crystal, symmetry, system, functional, remark, result
Sr5Ga6O14, P21/c, "Li on Sr's site, site 4e at 0.16 0.09 0.47", DD-RSH-CAM, further charges may be stable, E(0/−1) - E_VBM 2.31 eV; E_CBM - E(0/−1) 4.32 eV
Zn2Ti3O8, P4332, Zn on Ti's site, r2SCAN with HSE06 band edges, -, E(−1/−2) - E_VBM 1.63 eV; E_CBM - E(−1/−2) 2.79 eV
ZrSi2O6, C2/c, point defect Zr_Si, r2SCAN with HSE06 band edges, -, E(+1/0) - E_VBM 1.20 eV; E_CBM - E(+1/0) 5.59 eV; E(0/−1) - E_VBM 6.17 eV; E_CBM - E(0/−1) 0.61 eV
Hg2GeO4, Fddd, point defect O_i, HSE06 hybrid DFT, -, E(+1/0) - E_VBM 0.76 eV; E_CBM - E(+1/0) 1.53 eV; E(0/−2) - E_VBM 2.09 eV; E_CBM - E(0/−2) 0.20 eV
CaY2S4, Pnma, "point defect Mg_Y, Wyckoff site 4c, atomic coordinates 0.39, 0.25, 0.92", r2SCAN with HSE06 band edges, further charges may be stable, E(0/−1) - E_VBM 0.33 eV; E_CBM - E(0/−1) 2.14 eV
zinc-blende GaAs, F-43m, O_As-As_Ga associate, r2SCAN meta-GGA, -, E(+1/−1) - E_VBM 0.98 eV
monoclinic Ga2O3, -, Hf_Ga-C_O associate, HSE06 hybrid DFT, C_O–Hf_Ga(+5) may not be converged; the host may rearrange around C_O–Hf_Ga(+3); the host may rearrange around C_O–Hf_Ga(+5), E(+5/+3) - E_VBM 1.87 eV; E_CBM - E(+5/+3) 2.31 eV
CsNaTe, P4/nmm, point defect Te_i, HSE06 hybrid DFT, further charges may be stable, E(0/−2) - E_VBM 2.35 eV; E_CBM - E(0/−2) 0.54 eV
In7GaP8, F-43m, point defect Va_Ga, r2SCAN+rVV10 with HSE06 band edges, further charges may be stable, E(+1/−3) - E_VBM 1.02 eV; E_CBM - E(+1/−3) 0.39 eV
TlCuThSe3, Cmcm, interstitial Se, r2SCAN+rVV10 with HSE06 band edges, further charges may be stable, E(0/−2) - E_VBM 1.86 eV; E_CBM - E(0/−2) 0.40 eV
In2TeO6, P321, "point defect Cr_In, 3f position, fractional coordinates 0.71, 0, 0.5", HSE06 hybrid DFT, further charges may be stable, E(+2/+1) - E_VBM 0.42 eV; E_CBM - E(+2/+1) 2.66 eV; E(+1/0) - E_VBM 1.27 eV; E_CBM - E(+1/0) 1.82 eV
HgCd2Se3, Cc, "Se on Cd's site, site 4a at 0.5 0.08 0.5", HSE06 hybrid DFT, further charges may be stable, E(+2/+1) - E_VBM 0.21 eV; E_CBM - E(+2/+1) 0.73 eV; E(+1/0) - E_VBM 0.44 eV; E_CBM - E(+1/0) 0.49 eV